Calculated properties

LiSrTiF6 [Cc] | r2SCAN+U | formation energy -3.76 eV atom⁻¹
ZrNi2Pd [P4/mmm] | r²SCAN | formation energy -0.50 eV atom⁻¹
Cd8S4SeTe3 [Cm] | PET-MAD-S 1.6 (machine-learned potential) | formation energy -0.69 eV atom⁻¹
MgCrF6 [R-3] | r2SCAN+U | formation energy -3.11 eV atom⁻¹
TiNb6MoC8 [Fm-3m] | r²SCAN | formation energy -0.60 eV atom⁻¹
Cu2ZnFe2Al2Te8 [Cmm2] | r2SCAN+rVV10 | formation energy -0.27 eV atom⁻¹
MgNbN2 [R-3m] | r²SCAN | formation energy -1.22 eV atom⁻¹
GaSe [F-43m] | HSE (remark: doubtful: it includes the strain energy of another functional's geometry) | formation energy -0.20 eV atom⁻¹ [experiment: GaSe (phase not stated): formation enthalpy = -38 kcal/mol (298 K)]
Ge3Cl4Br2 [P-3m1] | DFT-LDA (remark: doubtful: it includes the strain energy of another functional's geometry) | formation energy -0.91 eV atom⁻¹
LaRhAs [I41md] | SevenNet-l3i5 (machine-learned potential) | formation energy -1.18 eV atom⁻¹
In2SiSe [I-42d] | HSE | formation energy -0.23 eV atom⁻¹
LaNi4As2 [R-3m] | r²SCAN | formation energy -0.61 eV atom⁻¹
NbTaWMo [Cmm2] | r2SCAN+SOC | formation energy -0.07 eV atom⁻¹
CrSn2 [I4/mcm] | GGA-PBEsol | formation energy 0.07 eV atom⁻¹
AgHgRhCl6 [P-31c] | r²SCAN | formation energy -0.78 eV atom⁻¹
YCuAl4Ge2 [R-3m] | r²SCAN | formation energy -0.42 eV atom⁻¹
Ca2Pd3AgAl4 [P-4m2] | r²SCAN | formation energy -0.66 eV atom⁻¹
SrNi4O8 [C2/m] | r2SCAN+U | formation energy -1.24 eV atom⁻¹
LiVF6 [Fm-3m] | GGA-PBEsol | formation energy -2.85 eV atom⁻¹
Mg2TaIr2 [I4/mmm] | r²SCAN | formation energy -0.54 eV atom⁻¹
MgPuO4 [P2_1/c] | r²SCAN | formation energy -2.77 eV atom⁻¹
TaCrIrNi [Pmmm] | vdW-DF-C09 (remark: doubtful: it includes the strain energy of another functional's geometry) | formation energy -0.29 eV atom⁻¹
Tl3AgMn2Se6 [C2/m] | r²SCAN | formation energy -0.50 eV atom⁻¹
Gd(NO3)(OH)2 [P21] | PBE+D3 | formation energy -1.55 eV atom⁻¹
Sr7Bi16TiO48 [P-31m] | GGA-PBEsol | formation energy -1.40 eV atom⁻¹
HgCd3STe3 [R3m] | r2SCAN+D4 | formation energy -0.49 eV atom⁻¹
AgBGeSe4 [I-4] | PBEsol+D3(BJ) | formation energy -0.12 eV atom⁻¹
YInN2 [R-3m] | r²SCAN | formation energy -0.95 eV atom⁻¹
Ni3RhIr [P-1] | r²SCAN | formation energy 0.02 eV atom⁻¹
NaGaOS [Pmc21] | r²SCAN | formation energy -1.61 eV atom⁻¹
Sr2In [P-62m] | PET-OMAD-S (machine-learned potential) | formation energy -0.32 eV atom⁻¹
Ag3ClI2 [Imm2] | MACE-MPA-0 (machine-learned potential) | formation energy -0.45 eV atom⁻¹